DFT results

Within r²SCAN with HSE06 band edges, Si on Ge's site in zinc-blende GeSi (space group F-43m) (in the growth that favours it most) is found to have a formation energy with Fermi level at valence band top (charge 0) of -0.01 eV.
Within r²SCAN with HSE06 band edges, Mg at the Er position (Mg_Er) in sodium erbium sulfide (NaErS₂) (space group R3̄m, #166) (optimal growth conditions for forming the defect) is found to have a formation energy with Fermi level at valence band top (charge +1) of 0.75 eV, a formation energy with Fermi level at valence band top (charge 0) of 1.00 eV and a formation energy with Fermi level at valence band top (charge -1) of 1.50 eV.
Within r²SCAN with HSE06 band edges, Li at the Ca position (Li_Ca) in CaP₄O₁₁ (space group Cmce, #64) (optimal growth conditions for forming the defect) (remark: further charges may be stable) is found to have a formation energy with Fermi level at valence band top (charge 0) of 1.11 eV and a formation energy with Fermi level at valence band top (charge -1) of 3.68 eV.
Within r²SCAN+rVV10 with HSE06 band edges, a S antisite on the P site (S_P) in HgIn₄P₄S (space group R3m, #160) (Wyck. 3a, frac. coords. 0 0 0.05, most defect-favoring growth limit) is found to have a formation energy with Fermi level at valence band top (charge +1) of -0.67 eV and a formation energy with Fermi level at valence band top (charge 0) of 0.50 eV.
Sn on In's site in LiInMo3O8 (space group P3m1) (in the growth that favours it most) was studied in r²SCAN with HSE06 band edges (remark: further charges may be stable), where its formation energy with Fermi level at valence band top (charge +1) equals -1.46 eV.
A vacant S site (Va_S) in ordered CdTe₀.₇₅S₀.₂₅ (space group Pmm2, #25) (optimal growth conditions for forming the defect) was studied in r²SCAN+rVV10 with HSE06 band edges, where its formation energy with Fermi level at valence band top (charge +2) equals 0.06 eV, its formation energy with Fermi level at valence band top (charge 0) equals 1.26 eV, its formation energy with Fermi level at valence band top (charge -1) equals 2.69 eV and its formation energy with Fermi level at valence band top (charge -2) equals 4.01 eV.
A Te antisite on the O site (Te_O) in ZrOTe (space group P4/nmm, #129) (optimal growth conditions for forming the defect) was studied in r²SCAN+rVV10 with HSE06 band edges (remark: further charges may be stable), where its formation energy with Fermi level at valence band top (charge 0) equals 5.54 eV.
Within r²SCAN+rVV10 with HSE06 band edges, Mg at the Dy position (Mg_Dy) in cesium terbium dysprosium sulfide (Cs₃Tb₂DyS₆) (space group C2/m, #12) (optimal growth conditions for forming the defect) (remark: further charges may be stable) is found to have a formation energy with Fermi level at valence band top (charge +1) of 1.01 eV, a formation energy with Fermi level at valence band top (charge 0) of 1.52 eV and a formation energy with Fermi level at valence band top (charge -1) of 2.16 eV.
Within r²SCAN with HSE06 band edges, Co at the Ta position (Co_Ta) in HoTaO₄ (holmium tantalate) (space group C2/c, #15) (optimal growth conditions for forming the defect) is found to have a formation energy with Fermi level at valence band top (charge -3) of 9.96 eV and a formation energy with Fermi level at valence band top (charge -4) of 15.74 eV.
Within r²SCAN with HSE06 band edges, interstitial H in SrCuSF (space group P4/nmm) (in the growth that favours it most) is found to have a formation energy with Fermi level at valence band top (charge +1) of 1.08 eV, a formation energy with Fermi level at valence band top (charge 0) of 2.41 eV and a formation energy with Fermi level at valence band top (charge -1) of 3.96 eV.
Within r²SCAN+rVV10 with HSE06 band edges, a Hg antisite on the Cu site (Hg_Cu) in stannite Cu₂HgSiTe₄ (space group I4̄2m, #121) (optimal growth conditions for forming the defect) is found to have a formation energy with Fermi level at valence band top (charge +1) of 0.07 eV and a formation energy with Fermi level at valence band top (charge 0) of 0.91 eV.
Within r²SCAN with HSE06 band edges, a N antisite on the Sn site (N_Sn) in MgSnN₂ (magnesium tin nitride) (space group I4̄2d, #122) (chemical potentials set by the host's decomposition products) is found to have a formation energy with Fermi level at valence band top (charge +1) of 5.54 eV, a formation energy with Fermi level at valence band top (charge 0) of 7.55 eV and a formation energy with Fermi level at valence band top (charge -1) of 10.06 eV.
Within r²SCAN with HSE06 band edges, Mo on Sb's site in SbO2F (space group Cc) (in equilibrium with the phases into which the crystal would decompose) (remark: further charges may be stable) is found to have a formation energy with Fermi level at valence band top (charge +1) of -2.31 eV.
Within r²SCAN with HSE06 band edges, vanadium at the Lu position in perovskite lanthanum lutetium oxide (optimal growth conditions for forming the defect) is found to have a formation energy with Fermi level at valence band top (charge +2) of -4.40 eV, a formation energy with Fermi level at valence band top (charge +1) of -2.21 eV, a formation energy with Fermi level at valence band top (charge 0) of 0.62 eV, a formation energy with Fermi level at valence band top (charge -1) of 4.49 eV and a formation energy with Fermi level at valence band top (charge -2) of 11.04 eV.
Within r²SCAN+rVV10 with HSE06 band edges, Cs vacancy in CsTmS2 (space group R-3m) (in the growth that favours it most) (remark: further charges may be stable) is found to have a formation energy with Fermi level at valence band top (charge 0) of 1.05 eV and a formation energy with Fermi level at valence band top (charge -1) of 1.41 eV.
Within r²SCAN with HSE06 band edges, the Ti interstitial (Tiᵢ) in GaN (gallium nitride) (optimal growth conditions for forming the defect) (remark: further charges may be stable) is found to have a formation energy with Fermi level at valence band top (charge +2) of 3.29 eV and a formation energy with Fermi level at valence band top (charge +1) of 6.32 eV.